* Ag5Sn2 (#2), silver-site gold (next to 8 Ag and 4 Sn), substituted fraction x = 1/20: WC (remark: doubtful: it includes the strain energy of another functional's geometry) substitution energy -0.16 eV
* Ba8Sr6Ir (R-3), Rb substituting for Ba (12-fold site), 1 in 16: PET-OMat-S (machine-learned potential) substitution energy 0.29 eV
* Ta2S3 (#182), tantalum-site hafnium (site 1 of 3), substituted fraction x = 1/24: PET-OMat-S (machine-learned potential) substitution energy -0.92 eV
* BaMg2P2 (#139), phosphorus-site silicon, substituted fraction x = 1/18: r²SCAN+D3(BJ)-ATM substitution energy 2.73 eV
* Mg2ScNbO6 (R3), Hf substituting for Nb, 1 in 4: DFT (r2SCAN) (remark: doubtful) substitution energy 0.85 eV
* YAlN2 (Pna21), Pb substituting for Y, 1 in 8: hybrid DFT (HSE06) substitution energy 5.52 eV
* Al5Sb3Te3 (#6), tellurium-site iodine (2-fold site), substituted fraction x = 1/9: hybrid DFT (HSE06) (remark: doubtful: it includes the strain energy of another functional's geometry) substitution energy 0.89 eV
* Ba2Zn4Ga3Ge (C222), Hg substituting for Ga (5-fold site), 1 in 9: DFT (PBEsol) (remark: doubtful) substitution energy 0.04 eV